Computed values

Task: estimate the r2SCAN+rVV10 result for LaAuSb$_2$ (space group P4/nmm, No. 129).
Answer: mass density 9.23 g/cm^3, energy relative to competing phases 30 meV/atom, energy of cohesion 4.28 eV/atom and density of states at the Fermi level 0.24 per eV per atom

Task: estimate the r2SCAN result for Fe3Cr5S12 (space group P-3).
Answer: mass density 3.85 g/cm^3, energy relative to competing phases 41 meV/atom and energy of cohesion 4.17 eV/atom

Task: estimate the r2SCAN result for Cs2BiInF6 (space group C2/m).
Answer: mass density 4.84 g/cm^3 and energy of cohesion 3.78 eV/atom

Q: What does r2SCAN give for β-molybdenum diboride (space group R$\bar{3}$m, No. 166)?
A: The mass density is 7.14 g/cm^3, the energy relative to competing phases is -51 meV/atom, the energy of cohesion is 6.45 eV/atom and the density of states at the Fermi level is 0.30 per eV per atom.
In experiments on it, the density is 7.12 g/cm³ (rhomb). In experiments on MoB2 (hexagonal, P6/mmm), the cohesive energy is 6.55 eV per atom (atomization energy from thermochemical data at 298 K).

Task: estimate the r2SCAN+rVV10 result for NaErSe$_2$ (space group R$\bar{3}$m, No. 166).
Answer: mass density 5.89 g/cm^3 and energy relative to competing phases -156 meV/atom

Q: What does PBE+U give for La2NiO4 (space group Cmce)?
A: The mass density is 6.75 g/cm^3.
As measured, La2NiO4 (Fmmm) has a density of 7.02 g/cm³ (powder, 298 K, from literature cell parameters, X-ray density).

Task: estimate the r2SCAN result for CdSc$_2$O$_4$ (space group Fd$\bar{3}$m, No. 227).
Answer: mass density 4.86 g/cm^3, energy relative to competing phases 2 meV/atom and energy of cohesion 6.04 eV/atom

Task: estimate the r2SCAN result for LuPtIn (space group P-62m) (no spin).
Answer: mass density 12.93 g/cm^3, energy of cohesion 5.22 eV/atom and density of states at the Fermi level 0.67 per eV per atom

Task: estimate the PBE result for Hg2Ti5O12 (space group C2).
Answer: mass density 1.28 g/cm^3, energy relative to competing phases 120 meV/atom and energy of cohesion 5.74 eV/atom

Q: What does r2SCAN+rVV10 give for Li$_2$SrGeS$_4$ (space group I$\bar{4}$2m, No. 121)?
A: The mass density is 3.03 g/cm^3, the energy relative to competing phases is -42 meV/atom and the energy of cohesion is 4.14 eV/atom.
Experimentally, it has a density of 3.027 g/cm³ (tetragonal, calculated from X-ray cell).

Task: estimate the r2SCAN+rVV10 result for SiCCl3F3 (space group C2/m).
Answer: mass density 2.10 g/cm^3, energy relative to competing phases 336 meV/atom and energy of cohesion 3.98 eV/atom

Q: What does r2SCAN give for BaAl$_3$ (space group I4$_1$/amd, No. 141)?
A: The mass density is 3.46 g/cm^3, the energy relative to competing phases is 32 meV/atom, the energy of cohesion is 3.46 eV/atom and the density of states at the Fermi level is 0.41 per eV per atom.